Calculated properties

- TiNb2TaC4 (space group P2/m): PBE unit cell volume (Z = 1) 88.01 Å³